Fe2RhPd3 [Cmmm, orthorhombic] by r2SCAN with spin–orbit coupling → magnetization due to electron spin 1.20 T
HfFe4B2 [P42/mnm, tetragonal] by r2SCAN with spin–orbit coupling → magnetization due to electron spin 1.29 T
LiTiV2O6 [P1, triclinic] by r2SCAN with spin–orbit coupling → magnetization due to electron spin 0.35 T
half-Heusler MnNiSb [F-43m] by r2SCAN with spin–orbit coupling → magnetization due to electron spin 0.92 T; vs experiment: saturation magnetisation = 0.892 T (Heusler)
VMn4Al3 [P4/mmm, tetragonal] by r2SCAN with spin–orbit coupling → magnetization due to electron spin 1.14 T
Fe5Ni6Rh [Cmmm, orthorhombic] by r2SCAN with spin–orbit coupling → magnetization due to electron spin 1.70 T